Simulation summary

HSE06 hybrid DFT run on rhombohedral cobalt tin fluoride CoSnF6 (space group R-3, No. 148) (remark: other calculations of this phase find no net moment) finished: total magnetic moment = 3.00 μB per formula unit
r²SCAN+D4 run on monoclinic (C2H6O)2(Cl2) (space group C2/m, No. 12) finished: net magnetic moment per formula unit = 0.00 μB
r2SCAN meta-GGA run on orthorhombic calcium rhodium copper silicide Ca2Rh2CuSi3 (space group Amm2, No. 38) finished: total spin moment = 0.00 μB/formula unit
r2SCAN meta-GGA run on CaGeSiO5 (space group C2/c) finished: magnetic moment = 0.00 μB per formula unit
r²SCAN+rVV10 run on hexagonal NaKPo2 (space group P63/mmc, No. 194) finished: net magnetic moment = 0.00 μB per formula unit
r2SCAN meta-GGA run on Hf5Zr2N2 (space group C2/m) finished: magnetic moment = 0.00 μB per formula unit
r2SCAN meta-GGA run on orthorhombic uranium zirconium carbide UZr2C3 (space group Fddd, No. 70) finished: total magnetic moment = 0.00 μB/formula unit
revPBE run on W2CoAl5 (space group P4/mmm) (remark: another spin order may be lower) finished: total spin moment = 1.68 μB/formula unit
r2SCAN meta-GGA run on Ca2Pd3PtAs3 (space group Imm2) finished: total spin moment per formula unit = 0.00 μB
r2SCAN meta-GGA run on tetragonal Ta-Co-Ir compound Ta2Co5Ir (space group P4/mmm, No. 123) finished: total magnetic moment = 3.67 μB/formula unit
PBE+D3(BJ) run on monoclinic vanadium tin sulfide VSnS4 (space group C2/m, No. 12) (remark: another spin order may be lower) finished: total spin moment = 0.70 μB/formula unit
HSEsol run on cubic barium silver antimonide Ba2AgSb (space group Fm-3m, No. 225) finished: total spin moment per formula unit = 0.00 μB
r²SCAN+rVV10 run on tetragonal radium zirconium sulfide Ra2ZrS4 (space group I4/mmm, No. 139) finished: total magnetic moment = 0.00 μB per formula unit
r2SCAN meta-GGA run on orthorhombic scandium silver silicide Sc5Ag4Si6 (space group Immm, No. 71) finished: net moment per formula unit = 0.00 μB
HSE06 hybrid DFT run on LiMgF3 (space group R3c) finished: magnetic moment = 0.00 μB per formula unit
r2SCAN meta-GGA run on orthorhombic Co-Zn-Ga compound Co3ZnGa3 (space group Pmc21, No. 26) finished: total spin moment = 0.00 μB per formula unit